[r2SCAN+rVV10] Ba2W3O10 (C2/m): phonon mean-free-path at a normalised accumulated thermal conductivity of 0.5 at 300 K (Peierls–Boltzmann equation, r²SCAN) = 31.7 nm, four-phonon scattering rate of heat-carrying phonons normalized to their total rate at 300 K (Boltzmann equation, r2SCAN functional) = 7.8 %
[r2SCAN+rVV10] tetragonal HgSnAs2 (No. 122): phonon mean-free-path at a normalised accumulated thermal conductivity of 0.5 at 300 K (Peierls–Boltzmann equation, r²SCAN) = 10.4 nm, Γ_4ph/Γ_total of heat-carrying phonons (r2SCAN+vdW, 300 K) = 39.2 %
[r²SCAN] orthorhombic K2MnSe2 (No. 72): phonon mean-free-path at a normalised accumulated thermal conductivity of 0.5 at 300 K (Peierls–Boltzmann equation, r²SCAN) = 15.4 nm, four-phonon scattering rate of heat-carrying phonons normalized to their total rate at 300 K (Boltzmann equation, r2SCAN functional) = 12.0 %